Crystal	Space group	Case	Theory	Mean isomer shift against Ru metal [mm/s]
Nb2Ru2BiAs	Pm, monoclinic	99Ru nuclear gamma resonance (NGR) spectrum	r2SCAN	-0.25
MnRu2	C2/m, monoclinic	99Ru nuclear gamma resonance (NGR) spectrum	r2SCAN	0.03
URuGa	P-62m, hexagonal	99Ru nuclear gamma resonance (NGR) spectrum	r2SCAN	0.05
Ta4Ru5Zn	P4/mmm	99Ru Mössbauer spectrum	r2SCAN	-0.11